When R-3m Bi2GeTe4(0001) on Fd-3m Si(110), fit 2 is calculated with r2SCAN+rVV10, the work of separation (WoS) is 0.752 J/m², the minimum interfacial distance is 2.51 angstrom and the interface dipole potential step ΔV is 0.0945 eV.
When tetragonal Pt3LaP in I4mm, no. 107 is calculated with DFT-r2SCAN, the number of electrons in occupied 5d states per La atom is 2.1, the occupied La 5d band center relative to the Fermi level is -3.39 eV, the number of electrons in occupied 4f states per La atom is 0.2, the occupied La 4f band center relative to the Fermi level is -2.46 eV, the number of electrons in occupied 5d states per Pt atom is 8.8 and the occupied Pt 5d band center relative to the Fermi level is -3.76 eV.
We ran DFT-r2SCAN on hexagonal Au3Zr5S in P63/mcm, no. 193 and found that its bulk modulus is 140 GPa.
We ran DFT-r2SCAN on cubic HfNH in F-43m, no. 216 and found that its specific heat capacity at constant volume cV (T = 298 K) is 0.218 J/(g K).
We ran DFT-r2SCAN on monoclinic Nb2La5O12 in C2/m, no. 12 and found that its energy above hull (E_hull) is 13 meV atom⁻¹, its atomization energy per atom is 7.03 eV per atom and its calculated density is 5.99 g cm⁻³.
We ran DFT-r2SCAN on tetragonal InAuZr2 in P4/mmm, no. 123 and found that its Au–In nearest-neighbor distance is 3.07 angstrom and its first-neighbor distance r(Zr–Zr) is 3.07 angstrom.
We ran HSE06 + spin-orbit coupling on GaAs/Hg0.3125Mg0.6875S on GaAs(110) (remark: this method failed a lab check: barrier for electrons) and found that its conduction-band edge of Hg0.3125Mg0.6875S above that of GaAs is -0.309 eV.
When monoclinic TiPdMnSe4 in Cm, no. 8 (300 K) is calculated with DFT-r2SCAN (remark: metallic, and in good metals electrons carry most of the heat; the lattice part leaves out scattering by electrons, so may be too high), the lattice thermal conductivity κL in the a direction is 0.88 W/(m K), the phonon thermal conductivity along b is 1.4 W/(m K) and the c-axis phonon thermal conductivity kph is 0.78 W/(m K).